Calculated properties

NiPtSi<sub>2</sub>Ta<sub>2</sub> (P-4m2); PBEsol+DMFT; electronic heat capacity coefficient γ 14.358 mJ/(mol K²)